DFT results

Within r2SCAN, the (01-15) surface of Hf2ZrN2 (space group R-3m) (remark: on (01−15), with the saddle 0.03 eV below the gas) is found to have a dissociative adsorption barrier of gas-phase H₂ (r2SCAN) of 0 eV.